Formula & Space group & Method & Remark & Result \\
\hline
AgPd$_2$Si$_3$Sb$_2$P$_6$ & I-42m & PBEsol & - & net magnetic moment 0.00 μB per formula unit \\
Ca$_4$Al$_6$O$_{13}$ (tetracalcium trialuminate) & I-43m & r2SCAN & - & magnetic moment per formula unit 0.00 μB \\
Ba4Ge & Pm-3m & r2SCAN & - & magnetic moment per formula unit 1.8 μB \\
ilmenite potassium metaantimonate & - & r²SCANh & - & net moment 0.00 μB/formula unit \\
Fe$_3$CuO$_5$ & C2/m & r²SCAN+rVV10 & - & net magnetic moment 0.00 μB/formula unit \\
SnPt$_2$Np$_2$ & P4/mbm & PBEsol+SOC & another spin order may be lower & magnetic moment 6.06 μB/formula unit \\
ThMnSbN & P4/nmm & r²SCAN+rVV10 & - & net magnetic moment 0.00 μB per formula unit \\
bromargyrite (silver bromide) & - & vdW-DF-cx & - & magnetic moment per formula unit 0.00 μB \\
AgNa$_2$P & Cmcm & r2SCAN & - & total magnetic moment per formula unit 0.00 μB \\
Cr$_2$YO$_6$ & P-31m & HSE06 & - & total magnetic moment 3.00 μB/formula unit \\
VAg3 & P63/mmc & MN15-L & - & total spin moment 0.00 μB/formula unit \\
BaCu2V2O8 & I-42d & r²SCAN+U & - & magnetic moment per formula unit 0.00 μB \\